DFT results

When Rb3ZnH5 (I4/mcm) is calculated with r²SCAN, the cell volume is 712.8 Å³ and the number of formula units Z is 4.
When WMoO6 (P4212) is calculated with GGA-PBEsol, the cell volume is 215.7 Å³, the number of formula units Z is 2 and the volume per atom is 13.48 Å³.